formula & symmetry & theory & result \\
\hline
Si5C3Ge2 & Imm2 & GGA-PBEsol & volume of the conventional unit cell (Z = 2) 265.8 Å³ \\
YPd4Ga3 & R3 & r²SCAN & cell volume V (hexagonal axes, 24 atoms) 392.9 Å³ \\